HSE06 gives rhombohedral AlH$_3$ (space group R-3c) an a-axis length of 4.407 Å and a c of 11.729 Å. As measured, AlH3 (R-3c) has a = 4.449, c = 11.804 Å (α).
PBEsol predicts that cubic BaTiO$_3$ (space group Pm-3m) has an a-axis length of 3.972 Å, a calculated density of 6.179 g/cc, an average nearest-neighbour interatomic distance of 2.151 Å and an average nearest-neighbor distance around Ba (CN = 12) of 2.809 Å. Experimentally, BaTiO3 (Pm-3m) has a = 4.012 Å (cubic perovskite, phase stable above 393 K) and a density of 6.02 g/cm³ (cubic).
r²SCAN+D3(BJ) gives As substituting for Te (site 2 of 4) in W3VS4Te4 (space group P3m1) (1 in 16) an a-axis length of 3.325 Å, a c of 26.50 Å, a ⟨d$_{NN}$⟩ (dopant site, 3-fold coordination) of 2.482 Å and a relative change in mean atomic volume of -0.882 %.
r2SCAN gives trigonal NbFe$_8$Al$_3$ (space group P3m1) an a-axis length of 4.801 Å and a c of 7.769 Å.
PBEsol gives Co substituting for Ni (site 5 of 5) in MnFeNi6 (space group P4/mmm) (4.17% Co) an a-axis length of 3.491 Å, a c of 14.05 Å, a ⟨d$_{NN}$⟩ (dopant site, 12-fold coordination) of 2.467 Å and a relative change in mean atomic volume of -0.152 %.
r2SCAN predicts that Mg substituting for Na (site 1 of 2) in rhombohedral Na$_2$AgPbCl$_6$ (space group R3) (1 in 8) has an a-axis length of 6.891 Å, a c of 18.93 Å, a ⟨d$_{NN}$⟩ (dopant site, 6-fold coordination) of 2.545 Å and a relative change in mean atomic volume of -0.677 %.
r2SCAN gives Sn substituting for Ga in a sheet of GaSF (1 in 12) an a-axis length of 3.638 Å, a lattice parameter b of 5.220 Å, a thickness t measured between outermost atomic centres of 4.350 Å, a ⟨d$_{NN}$⟩ at the dopant site of 1.952 Å and a relative variation of the area per atom of 3.298 %.
PBEsol gives cubic YbNi$_4$Au (space group F-43m) an a-axis length of 6.840 Å. When YbNi4Au (F-43m) is measured, a = 6.969 Å (MgSnCu4 type, X-ray powder diffraction).
r²SCAN+rVV10 gives monoclinic HfPt$_2$Se$_5$Te (space group Cm) an a-axis length of 14.24 Å, a lattice parameter b of 3.766 Å, a c of 8.374 Å, a calculated density of 8.372 g/cc, an average nearest-neighbour interatomic distance of 2.544 Å and a conventional unit cell angle β of 105.5 deg.
PBEsol predicts that orthorhombic Ba$_4$La$_4$Sb$_3$As (space group Amm2) has an a-axis length of 6.856 Å, a lattice parameter b of 6.845 Å, a c of 18.09 Å, a calculated density of 6.045 g/cc and an average nearest-neighbour interatomic distance of 3.339 Å.
r2SCAN predicts that Ge substituting for Sb in Cu3SbS4 (space group P-43m) (1 in 4) has an a-axis length of 5.340 Å, a ⟨d$_{NN}$⟩ (dopant site, 4-fold coordination) of 2.272 Å and a relative change in mean atomic volume of -1.826 %.
r²SCAN+rVV10 gives rhombohedral Bi$_4$SeS$_2$ (space group R-3m) an a-axis length of 4.208 Å, a c of 39.91 Å, a calculated density of 7.969 g/cc and an average nearest-neighbour interatomic distance of 2.883 Å.